[PBEsol] B1 N1 O4 (I-4, #82): unit cell volume (Z = 2) = 96.72 Å³